Computed values

Task: estimate the r²SCAN+U result for triclinic Ba4Fe4MoO4(SO4)7 (space group P1, No. 1).
Answer: cell volume (48 atoms) 671.0 Å³